Calculated properties

MACE-MPA-0 (machine-learned potential) run on TiSnO4 (I-4m2) finished: unit cell volume (Z = 2) = 156.4 Å³
DFT-r2SCAN run on YGe (I4_1/amd, No. 141) finished: volume of the unit cell (Z = 8) = 365.4 Å³
DFT-PBEsol run on BeCdHg3S5 (R3m, No. 160) finished: conventional cell volume (hexagonal axes) = 686.0 Å³, number of atoms in the cell = 30
DFT-PBEsol run on CsHSO4 (P1, No. 1) finished: unit cell volume = 113.6 Å³, number of atoms in the cell = 7, volume per atom = 16.23 Å³